Calculated properties

At the HSE06 with spin–orbit coupling level, conduction-band electrons in monoclinic AuScSnTe₃ (gold scandium tin telluride) in P2₁/m, #11 shows a maximum power factor divided by relaxation time at 300 K with a Seebeck coefficient magnitude of at least 100 μV/K of 12 ×10¹⁰ W/(m K² s).
At the r2SCAN level, orthorhombic LaZn₃As₃ (lanthanum zinc arsenide) in Pnma, #62 shows a ΔHf of -0.7 eV/atom.